DFT results

GeTaCSn in P3m1 / SevenNet-l3i5 (machine-learned potential) / conventional cell volume 77.48 Å³ / number of formula units Z 1